Simulation summary

| Crystal | Space group | Theory | Remark | Result |
|---|---|---|---|---|
| wurtzite AlAs | - | PBEsol | doubtful | unit-cell volume 91.68 Å³; number of atoms in the cell 4 |
| hafnon (HfSiO$_{4}$) | - | LDA | - | unit-cell volume 252.0 Å³; number of atoms in the cell 24 |
| BiCrTe2 | R-3m | r2SCAN | - | unit-cell volume (hexagonal axes) 360.8 Å³; number of atoms in the cell 12; volume per atom 30.06 Å³ |
| HfGa | Fm-3m | r2SCAN | - | unit-cell volume 159.8 Å³; number of formula units Z 4 |
| MnTi$_{2}$S$_{6}$ | P-3m1 | HSE06 | - | unit-cell volume (Z = 1) 197.3 Å³ |
| Hg$_{2}$PO$_{3}$F | Ibam | r2SCAN | - | unit-cell volume 995.1 Å³; number of formula units Z 8; volume per atom 17.77 Å³ |
| LiHfPtTl | F-43m | PBEsol | - | unit-cell volume (16 atoms) 271.3 Å³; volume per atom 16.96 Å³ |
| FrAgS | Cmcm | PBEsol | - | unit-cell volume 411.3 Å³; number of formula units Z 4 |
| SmZrF$_{7}$ | P2$_{1}$ | PBE | - | unit-cell volume (Z = 2) 302.0 Å³ |
| Be3Sc2O3(BO3)2 | P3 | r2SCAN | - | unit-cell volume (Z = 1) 146.6 Å³ |
| Al$_{4}$Br$_{7}$ | R-3m | PET-MAD-S 1.6 (machine-learned potential) | - | unit-cell volume (hexagonal axes) 2141 Å³; number of formula units Z 6 |
| SrCu$_{4}$P$_{2}$ | P4$_{2}$/mnm | r²SCAN+rVV10 | - | unit-cell volume (14 atoms) 207.5 Å³ |